Calculated properties

Task: estimate the r²SCAN+rVV10 result for CrSbS3 (Pnma, orthorhombic).
Answer: cell volume per atom 20.3 Å^3/atom

Q: What does DFT (r2SCAN) give for ScRhSn (P-62m)?
A: The principal component of the electric field gradient at the scandium site is 1.46 ×10²¹ V/m², the quadrupole asymmetry parameter for scandium is 0.26, the Sc quadrupolar coupling magnitude is 7.75 MHz, the maximum scandium nuclear quadrupole resonance (NQR) frequency is 1.65 MHz, the principal component of the electric field gradient at the tin site is 13.8 ×10²¹ V/m² and the quadrupole asymmetry parameter for tin is 0.43.

Q: What does DFT (r2SCAN) give for SrAlON (Pca2_1, orthorhombic)?
A: The principal component of the electric field gradient at the nitrogen site is 1.40 ×10²¹ V/m², the quadrupole asymmetry parameter for nitrogen is 0.93, the N quadrupolar coupling magnitude is 0.690 MHz and the maximum nitrogen nuclear quadrupole resonance (NQR) frequency is 0.678 MHz.

Q: What does HSE06 + spin-orbit coupling give for the gallium aluminum antimonide Ga2AlSb3 (I-4m2, tetragonal)?
A: The a-axis electrical conductivity per relaxation time σ/τ of the undoped material at 600 K is 0.00047 ×10¹⁸ per Ω m s, the a-axis electrical conductivity per relaxation time σ/τ of the undoped material at 900 K is 0.023 ×10¹⁸ per Ω m s, the undoped electrical conductivity over relaxation time along the c axis at 600 K is 0.00039 ×10¹⁸ per Ω m s and the undoped electrical conductivity over relaxation time along the c axis at 900 K is 0.019 ×10¹⁸ per Ω m s.